Calculated properties

With r2SCAN+rVV10, we obtain for 1L-PtSe<sub>2</sub>/1L-W<sub>0.25</sub>Mo<sub>0.75</sub>Te<sub>2</sub> an interlayer binding energy per unit area of 16.2 meV Å⁻², a vertical distance between the layers of 3.65 Å and an interface dipole Δ of 0.194 eV.
With r2SCAN+rVV10, we obtain for ZrSSe on PtSeTe (remark: unreliable, as it has next to no gap) an interlayer binding energy per unit area of 14.7 meV Å⁻², a vertical distance between the layers of 3.61 Å and an interface dipole Δ of 0.332 eV.